We ran DFT (r2SCAN) on a random mixed crystal of Y₅Ge₁.₅Ga₁.₅ (P6₃/mcm, No. 193) and found that its alloy formation energy relative to the end members is -12.7 meV atom⁻¹, its solid-solution interaction parameter W is -0.136 eV per shared site, its net spin moment ms is 0.01 μB per atom, its mass density is 5.29 g cm⁻³ and its relative excess volume V^E/V_Vegard is 0.0 %. We ran DFT (r2SCAN) on a random mixed crystal of Sn₀.₂₅Mo₀.₇₅Ni₃ (Pmmn, No. 59) and found that its alloy formation energy relative to the end members is 13.7 meV atom⁻¹, its solid-solution interaction parameter W is 0.293 eV per shared site, its mass density is 9.78 g cm⁻³ and its relative excess volume V^E/V_Vegard is 0.0 %.